First-principles data

r²SCAN run on trigonal Pb3SSe2 (P-3m1), +1.5% biaxial strain in the (0001) plane finished: out-of-plane strain normal to (0001) = -1.572 %
GGA-PBEsol run on gittinsite (CaZrSi2O7) finished: average ε_∞ = 3.411, directionally averaged long-wavelength refractive index = 1.847 [expt.: refractive index = 1.736 (gittinsite, at 589 nm)]
r2SCAN+U run on triclinic MgNiW2O8 (P1) finished: effective mass m_n* for electrons 20° away from the c axis = 4.0 mₑ, m_e* (15° from [11−1]) = 9.0 mₑ, effective mass of electrons at an angle of 23° to the normal of the (100) plane = 18 mₑ
r2SCAN shifted to the HSE06 gap run on melilite-type Na2ZnV2O7 finished: n_⊥c (λ = 589 nm) = 1.86, n (E ∥ c, λ = 589 nm) = 1.90
HSE06 with spin–orbit coupling run on Nb2P4O15 (P21), holes (remark: The holes are so heavy that they may hop rather than move in bands, which the calculation assumes) finished: maximum PF/τ at room temperature = 1.6 ×10¹⁰ W/(m K² s), maximum PF/τ at 600 K = 1.7 ×10¹⁰ W/(m K² s), maximum PF/τ at 900 K = 2.2 ×10¹⁰ W/(m K² s)
r²SCAN run on monoclinic La2Co2In2C (C2/m) finished: average partial charge on lanthanum by Bader partitioning = 1.50 e, average partial charge on cobalt by Bader partitioning = -0.48 e, average partial charge on indium by Bader partitioning = -0.40 e, average partial charge on carbon by Bader partitioning = -1.24 e
r²SCAN run on hexagonal PdAu6Sn (P-6m2) finished: calculated band gap including spin-orbit coupling = 0.00 eV
MS2 run on Rb4Se3S (P3m1) finished: formation enthalpy = -1.03 eV atom⁻¹
r²SCAN run on Lu3RuO7 (Amm2) finished: 1D u_rms(Lu) at 0 K = 0.031 Å, 1D u_rms(Ru) at 0 K = 0.029 Å, 1D u_rms(O) at 0 K = 0.056 Å
r²SCAN run on monoclinic YAl3O6 (C2/c) finished: constant-volume specific heat capacity at 298 K = 0.635 kJ/(kg K)
GGA-PBEsol run on rhombohedral Hf2Ta2C3(11-20) surface (R3m), 4.8 Å film finished: calculated VBM–CBM gap = 0.00 eV
r²SCAN run on trigonal BaScV2O8 (P-3m1) finished: Ba 5p orbital occupancy per atom = 5.9, E_F-referenced center of mass of the occupied Ba 5p partial DOS = -10.10 eV, Sc 3d orbital occupancy per atom = 1.1, E_F-referenced center of mass of the occupied Sc 3d partial DOS = -2.70 eV, V 3d orbital occupancy per atom = 2.9, E_F-referenced center of mass of the occupied V 3d partial DOS = -2.84 eV
r2SCAN with spin–orbit coupling run on tetragonal ordered Mg0.25Zn0.75S (I-42m) finished: spin-orbit split-off energy = 0.060 eV, energy separation of the spin-split valence bands = 0.00 meV, SOC-induced conduction-band spin splitting = 0.00 meV
HSE12s run on full-Heusler Sr2AuBi(110) surface, 5.6 Å film finished: surface electron affinity = 2.71 eV
HSE run on monoclinic Si3F10 (P21) finished: calculated VBM–CBM gap = 3.99 eV
r²SCAN run on SrLaCuGaO5 (Cm) (remark: without LO-TO splitting) finished: highest phonon wavenumber at q = 0 (without LO–TO splitting) = 690 cm-1
r2SCAN+rVV10 run on monoclinic K2PbSnBr2Cl4(001) surface (P21/c) finished: surface energy = 0.22 J m-2
TM run on Sn2PbSi5 (P-42m) finished: volume = 25.3 Å³/atom
r²SCAN run on tetragonal Sr2CuZn3Ge4 (P-4m2) finished: ρλ along the worst axis = 33.0 ×10⁻¹⁶ Ω m²
r²SCAN run on tetragonal Sr2ScTaO6 (P4/mmm) finished: minimum optical phonon frequency ω_min at the Γ point (imaginary modes negative) = -136.0 cm-1
r2SCAN+rVV10 shifted to the HSE06 gap run on MgBr2·6H2O (C2/m) finished: energy at which direct absorption first reaches 1 per micrometre = 5.71 eV, calculated absorption onset energy minus bandgap = 0.09 eV, energy at which direct absorption first reaches 10 per micrometre = 6.63 eV, direct-transition absorption coefficient α(589 nm) = 0.00 per μm, ideal PCE at 0.5 μm absorber thickness (direct transitions only) = 0.0 %
r²SCAN run on cubic CaYPdAu (F-43m) finished: calculated band gap including spin-orbit coupling = 0.00 eV
r²SCAN run on orthorhombic BeGeN2 (Pna21) (remark: signs depend on the cell's orientation) finished: r33 (ionic) = 1.12 pm/V, r13 (ionic) = -0.57 pm/V, r23 (ionic) = -0.48 pm/V, r42 (ionic) = -0.34 pm/V, r51 (ionic) = -0.32 pm/V
r²SCAN run on Tb2Ni2Cd (Cmmm) finished: formation enthalpy = -0.45 eV atom⁻¹
r2SCAN+U+rVV10 run on MoBr2Cl2 (C2/m) finished: θ_CW = -8.8 K
r2SCAN+rVV10 run on monoclinic Y4Sb2PSe (P2/m) finished: electronic density of states at the Fermi level N(E_F) = 0.23 per eV per atom
r²SCAN run on hexagonal Hf2Fe3Pt (P63/mmc) finished: volume = 15.2 Å³/atom
r2SCAN+rVV10 run on Tb7MnI12 (R-3) (remark: without LO-TO splitting) finished: highest phonon wavenumber at q = 0 (without LO–TO splitting) = 219 cm-1
r2SCAN+rVV10 run on I4/m Ga2Te5(100)/P63/mmc BaAgP(0001) stack finished: separation work = 0.87 J m-2, minimum interfacial distance = 3.13 Å, interface dipole Δ = 3.69 eV
r²SCAN run on monoclinic Y2AuGa2 (C2/m) finished: bulk modulus B = 87 GPa
r²SCAN run on AlVMoO7 (Pnma), at 300 K finished: a-axis lattice thermal conductivity of a single 100 nm grain = 1.6 W/m·K, grain-interior phonon thermal conductivity parallel to b at 100 nm grain size = 4.7 W/m·K, intragranular κ_lat along the c axis (grain size 100 nm) = 1.4 W/m·K
r²SCAN run on rhombohedral KNaTaWO6 (R3m) finished: bulk resistivity at room temperature = 22.9 μΩ·cm